Calculations on CB electrons in LuBiO₃ [R3c] with r2SCAN with spin–orbit coupling yield a maximum PF/τ at 300 K of 9.8 ×10¹⁰ W/(m K² s), a maximum PF/τ at 600 K of 24 ×10¹⁰ W/(m K² s) and a maximum PF/τ at 900 K of 32 ×10¹⁰ W/(m K² s).